Compound  Symmetry  Functional  Result
C₁₆H₆S₆  C2/c  HSE06  computed smallest direct band-gap energy Eg,dir 2.31 eV; computed Eg^SOC 2.06 eV
TaOI₃  C2/m  HSE06  computed smallest direct band-gap energy Eg,dir 1.81 eV
MgGa2Te4  Pc  HSE06  computed smallest direct band-gap energy Eg,dir 2.32 eV
Na₃NpI₇  Cm  r2SCAN+rVV10  computed smallest direct band-gap energy Eg,dir 1.06 eV; computed Eg^SOC 0.91 eV